Compound; Space group; Case; Method; Result
monoclinic C2HO2NS2; P21/c; -; rev-vdW-DF2; V/N 14.1 A^3/atom
rock-salt AsY; -; (001) biaxial strain, ε = -3%; DFT (r2SCAN); "total energy per atom referenced to zero strain 32.03 meV atom⁻¹; average of the two in-plane principal stresses (tension taken as positive) -7.494 GPa"
orthorhombic CNRbS; Pbcm; -; DFT (r2SCAN); "mass density 2.54 g/cc; energy relative to competing phases 16 meV atom⁻¹; cohesive energy (E_coh) 4.56 eV per atom"
orthorhombic HgO2Pd; Pmna; cell parameters taken from CdPdO2; HSE06@PBE; calculated bandgap 1.25 eV